{"formula": "3C-SiC", "sg": "F-43m", "xc": "r2SCAN", "energy liberated by reaction with solid Al [eV per Al atom]": 0.00, "first-step mass gain due to Al uptake [%]": 0.0}